Cs3Be2Cl8 (R-3m); r2SCAN+rVV10; NN Be–Cl separation 2.01 Å; NN Cs–Cl separation 3.50 Å
Mg4Se3S (Pm-3m); DFT-r2SCAN; NN Mg–S separation 2.70 Å; NN Mg–Se separation 2.70 Å
LaAl4Cm3O12 (R32); DFT-r2SCAN; NN Al–O separation 1.90 Å; Cm–O nearest-neighbor distance 2.38 Å; NN La–O separation 2.45 Å
MgIn2VF6 (Fm-3m); r2SCAN+U; NN Mg–F separation 2.01 Å; NN V–F separation 2.11 Å; NN In–F separation 2.92 Å
KNpTeSe (R3m); r2SCAN+rVV10; NN Np–Se separation 2.97 Å; NN Np–Te separation 3.16 Å; NN K–Se separation 3.35 Å
monoclinic yttrium borate; DFT-r2SCAN; NN B–O separation 1.44 Å; NN Y–O separation 2.24 Å
RhTeAt (C2/m); r2SCAN+rVV10; NN Rh–Te separation 2.59 Å; NN Rh–At separation 2.86 Å
Mg7SiN6 (Ibam); DFT-r2SCAN; NN Si–N separation 1.75 Å; NN Mg–N separation 2.07 Å
silicon disulfide (P2_1/c); r2SCAN+rVV10; NN Si–S separation 2.13 Å
Ni3Ir (C2/m); DFT-r2SCAN; nearest-neighbour spacing d(Ni–Ni) 2.50 Å; NN Ni–Ir separation 2.53 Å
perovskite PbRuO3 (Pnma); DFT-r2SCAN; NN Ru–O separation 2.00 Å; NN Pb–O separation 2.51 Å
Zr3Ru2Ag (P4/mmm); DFT-r2SCAN; NN Zr–Ru separation 2.81 Å; NN Zr–Ag separation 3.00 Å
NaRhF6 (C2/m); DFT-r2SCAN; NN Rh–F separation 1.86 Å; NN Na–F separation 2.28 Å
Sn5Se6 (C2/m); r2SCAN+rVV10; NN Sn–Se separation 2.84 Å
Zr3SeCl7 (P3m1); r2SCAN+rVV10; NN Zr–Cl separation 2.53 Å; NN Zr–Se separation 2.62 Å
TiIrZn (P-3m1); DFT-r2SCAN; NN Ti–Ir separation 2.58 Å; nearest-neighbour spacing d(Zn–Zn) 2.65 Å